Computed values

HSE run on monoclinic HfO2 (P21/c), C on O's site next to Ti on Hf's site (remark: C_O–Ti_Hf(+6) may not be converged) finished: total magnetic moment in charge state +6 = 0 μ_B
HSE run on monoclinic gallium sesquioxide, Ge on the Ga site paired with Cl on the O site finished: total magnetic moment in charge state +2 = 0 μ_B, total magnetic moment in charge state 0 = 0 μ_B